At the PBE level, ordered Ge0.5Sn1.5C3 (Cm, No. 8) shows a volume of the unit cell (20 atoms) of 336.4 Å³.

According to r2SCANh, Y16Zn7CrS32 (P-43m) has a volume of the unit cell (Z = 1) of 1326 Å³ and a volume per atom of 23.67 Å³.

According to r2SCAN, Ni4Ta2O9 (P-3c1) has a volume of the unit cell of 314.1 Å³ and a number of formula units Z of 2.

At the PBEsol level, CuPt-ordered AlGaAs2 (R3m, No. 160) shows a volume of the unit cell (hexagonal axes) of 276.0 Å³, a number of formula units Z of 3 and a volume per atom of 23.00 Å³.

At the r2SCAN level, the Na-Mg-Pt-Zn compound NaMgPt2Zn4 (P4/mmm, No. 123) shows a volume of the unit cell (8 atoms) of 120.2 Å³ and a volume per atom of 15.02 Å³.

According to LDA, Ba4CaSn5O15 (P4/mmm) has a volume of the unit cell (25 atoms) of 336.4 Å³ and a volume per atom of 13.46 Å³.

At the MACE-MPA-0 (machine-learned potential) level, the Fe-Co-Ni compound Fe6CoNi (P4/mmm, No. 123) shows a volume of the unit cell of 94.12 Å³ and a number of atoms in the cell of 8.

According to r2SCAN, AgBi3O2(PO4)2 (P1, No. 1) has a volume of the unit cell (Z = 1) of 225.9 Å³.

According to vdW-DF-cx, Pt3TeS5 (Cm, No. 8) has a volume of the unit cell of 350.0 Å³ and a number of atoms in the cell of 18.

According to PBEsol, Be2Cd2HgS5 (beryllium cadmium mercury sulfide) (R3m, No. 160) has a volume of the unit cell (hexagonal axes) of 609.7 Å³ and a number of formula units Z of 3.

According to vdW-DF3-opt2, Sn3As2 (tin arsenide) (R-3m, No. 166) has a volume of the unit cell (hexagonal axes) of 388.6 Å³ and a number of formula units Z of 3.

According to HSE06, CuAu-ordered copper indium sulfide has a volume of the unit cell (Z = 1) of 86.08 Å³.

According to PBEsol, ordered Hg0.25Zn0.75S (P3m1, No. 156) has a volume of the unit cell (8 atoms) of 164.9 Å³.

According to PBEsol, V3TiC2Ge2 (P3m1) has a volume of the unit cell (Z = 1) of 94.86 Å³ and a volume per atom of 11.86 Å³.

According to PBEsol, the Nb-Co-Ga compound Nb3Co2Ga3 (P-62m, No. 189) has a volume of the unit cell of 118.1 Å³, a number of atoms in the cell of 8 and a volume per atom of 14.77 Å³.

According to r2SCANh, BaTi3Nb4O17 (barium titanium niobium oxide) (Cmcm, No. 63) has a volume of the unit cell of 1254 Å³ and a number of atoms in the cell of 100.

At the optB86b-vdW level, the Tc-Pt compound TcPt2 (P-3m1, No. 164) shows a volume of the unit cell of 44.73 Å³, a number of atoms in the cell of 3 and a volume per atom of 14.91 Å³.

According to r2SCAN, zinc-blende magnesium telluride has a volume of the unit cell (8 atoms) of 270.3 Å³ and a volume per atom of 33.78 Å³.

At the HSE06 level, TaGe (tantalum germanide) (Fm-3m, No. 225) shows a volume of the unit cell of 142.0 Å³ and a number of formula units Z of 4.

According to HSEsol, rubidium dibromoiodide (R-3m, No. 166) has a volume of the unit cell (hexagonal axes) of 439.0 Å³, a number of formula units Z of 3 and a volume per atom of 36.59 Å³.

At the PBEsol level, In2GaAl2P5 (indium gallium aluminum phosphide) (R3m, No. 160) shows a volume of the unit cell (hexagonal axes) of 668.6 Å³ and a number of formula units Z of 3.

At the LDA level, cadmium thioaluminate (R-3m, No. 166) shows a volume of the unit cell (hexagonal axes) of 432.4 Å³ and a number of formula units Z of 3.

According to HSE06+D3, mixed-valence perovskite CsAuCl3 has a volume of the unit cell (Z = 4) of 592.2 Å³ and a volume per atom of 29.61 Å³.

At the AM05 level, Ba2MgSeO6 (Fm-3m) shows a volume of the unit cell (Z = 4) of 501.8 Å³ and a volume per atom of 12.54 Å³.